Simulation summary

formula; space group; method; result
LiPtSb; Pnma; r²SCAN; unit cell volume (Z = 4) 223.8 Å³
KBiS2; R-3m; GGA-PBE; "cell volume V (hexagonal axes, Z = 3) 334.6 Å³; volume per atom 27.89 Å³"
P; Cmce; optB88-vdW; unit cell volume (8 atoms) 161.1 Å³
NaLi3Sr2Se4; Cm; r²SCAN+rVV10; "volume of the conventional unit cell 482.9 Å³; number of formula units Z 2"
MgScCoNi3; R3m; PET-OMat-S (machine-learned potential); "volume of the unit cell (hexagonal axes) 240.0 Å³; number of formula units Z 3"
Nb3Mo13; Amm2; HSE; "cell volume (32 atoms) 505.2 Å³; volume per atom 15.79 Å³"
Ir; R-3m; GGA-PBEsol; "unit cell volume (hexagonal axes) 127.1 Å³; number of atoms in the cell 9"
Ti4GaSn; P-6m2; HSE03; "volume of the conventional unit cell 102.3 Å³; number of formula units Z 1"
Zn2Cd2STe3; Cmm2; PET-OMat-S (machine-learned potential); "volume of the conventional unit cell 483.3 Å³; number of formula units Z 2"
FrKI2; R-3m; BEEF-vdW; cell volume (hexagonal axes, 12 atoms) 673.5 Å³
CsAl2NbO6; P-1; r²SCAN; "unit cell volume (Z = 2) 282.4 Å³; volume per atom 14.12 Å³"
Ta2NbSi6; C222; MACE-MPA-0 (machine-learned potential); "cell volume V 261.4 Å³; number of atoms in the cell 18"
Co3Cu3Al2; R-3m; GGA-PBEsol; "cell volume (hexagonal axes) 274.0 Å³; number of formula units Z 3; volume per atom 11.42 Å³"
Zn3CdS4; P-43m; Stillinger-Weber (force field); "cell volume 168.6 Å³; number of atoms in the cell 8"
V6AlFeN2; Amm2; r²SCAN; "conventional cell volume 227.6 Å³; number of formula units Z 2"
Y2NiGaGe5; Amm2; r²SCAN; unit cell volume (Z = 2) 345.6 Å³